Calculated properties

La2FeNiO6 (lanthanum iron nickel oxide) (space group R-3); mBEEF; volume of the unit cell (hexagonal axes): 345.1 Å³; number of atoms in the cell: 30; volume per atom: 11.50 Å³
BaLa3SbTe3 (space group P63mc); r2SCAN+rVV10; volume of the unit cell: 580.2 Å³; number of formula units Z: 2